compound & space group & functional & remark & magnetic moment per formula unit [μB] \\
\hline
CrHf2N4 & R3m & r2SCAN & the magnetic order is undecided & 1.78 \\
ZrPdAu & No. 123 & r2SCAN+rVV10 & - & 0.00 \\